DFT results

According to GGA-PBEsol, monoclinic Al3 As1 P1 Sb1 (space group Cm, no. 8) has a lowest optical phonon at the zone centre (negative if imaginary) of 73.46 cm⁻¹, a mean linear thermal expansion coefficient at 300 K of 3.171 10⁻⁶/K, a mean Grüneisen parameter at 300 K of 0.433, a heat capacity at constant pressure at 300 K of 131.58 J/(mol K) and an entropy at 298.15 K of 167.22 J/(mol K).
At the r2SCAN+rVV10 level, BaAl2Se2S2 (space group Cccm) shows an isochoric heat capacity (50 K) of 50.4 J/(mol K), an isochoric heat capacity (100 K) of 95.2 J/(mol K), an isochoric heat capacity (200 K) of 139.3 J/(mol K), an isochoric heat capacity (298 K) of 156.1 J/(mol K), an isochoric heat capacity (600 K) of 169.4 J/(mol K) and an isochoric heat capacity (1000 K) of 172.9 J/(mol K).